At the DFT (r2SCAN) level, Pd5Ag2Sb (I4/mmm) shows a bare conduction-electron plasma energy E_p of 4.53 eV, a minimum Drude plasma frequency over polarization directions of 4.30 eV, a negative of the ratio of the real to the imaginary part of the permittivity at 633 nm of 0.42, a solar absorptivity of the opaque material of 35 %, a T_lum (film thickness 10 nm) of 24 % and a width of the photon-energy range with hyperbolic dispersion of 0.00 eV.